First-principles data

According to r2SCAN, Bi2SnGaAl (space group I-4m2) (remark: doubtful: it includes the strain energy of another functional's geometry) has an E − E(P4/nmm ordering) of 0.673 meV/atom.